DFT results

| formula | space group | method | result |
|---|---|---|---|
| tetragonal CrCu2YSr2O8 | P4/mmm, #123 | r²SCAN+U | Y 4d orbital occupancy per atom 1.2; occupied Y 4d band centre relative to the VBM -3.32 eV; Cu 3d orbital occupancy per atom 9.2; occupied Cu 3d band centre relative to the VBM -3.72 eV; Cr 3d orbital occupancy per atom 3.9; occupied Cr 3d band centre relative to the VBM -4.59 eV |
| orthorhombic PaK5F9 | Cmc21, #36 | r²SCAN | F 2p orbital occupancy per atom 5.6; occupied F 2p band centre relative to the VBM -6.13 eV |
| tetragonal Pd2SrSbAs | I4/mmm, #139 | r²SCAN | Pd 4d orbital occupancy per atom 9.4; occupied Pd 4d band center relative to the Fermi level -3.11 eV; Sb 5s orbital occupancy per atom 1.6; occupied Sb 5s band center relative to the Fermi level -9.71 eV; Sb 5p orbital occupancy per atom 3.8; occupied Sb 5p band center relative to the Fermi level -3.09 eV |
| orthorhombic ordered Ag7In0.5Al0.5 | Amm2, #38 | r²SCAN | Al 3p orbital occupancy per atom 2.6; occupied Al 3p band center relative to the Fermi level -3.52 eV |
| monoclinic Ca4SbAsI2 | P2/m, #10 | r²SCAN+rVV10 | Sb 5s orbital occupancy per atom 1.7; occupied Sb 5s band centre relative to the VBM -8.03 eV; Sb 5p orbital occupancy per atom 5.0; occupied Sb 5p band centre relative to the VBM -0.98 eV; As 4s orbital occupancy per atom 1.8; occupied As 4s band centre relative to the VBM -9.41 eV |
| Ca2InGa7 | P-4m2 | r²SCAN | Ga 4p orbital occupancy per atom 2.3; occupied Ga 4p band center relative to the Fermi level -3.68 eV |
| FeCo15Ni4 | P4/mmm | r²SCAN | Fe 3d orbital occupancy per atom 6.7; occupied Fe 3d band center relative to the Fermi level -3.01 eV; Co 3d orbital occupancy per atom 7.7; occupied Co 3d band center relative to the Fermi level -2.99 eV; Ni 3d orbital occupancy per atom 8.8; occupied Ni 3d band center relative to the Fermi level -2.38 eV |
| rhombohedral Bi4SeS2 | R-3m, #166 | r²SCAN+rVV10 | Bi 6s orbital occupancy per atom 1.9; occupied Bi 6s band center relative to the Fermi level -10.93 eV; Bi 6p orbital occupancy per atom 2.7; Se 4p orbital occupancy per atom 4.6; occupied Se 4p band center relative to the Fermi level -3.58 eV; S 3p orbital occupancy per atom 4.6 |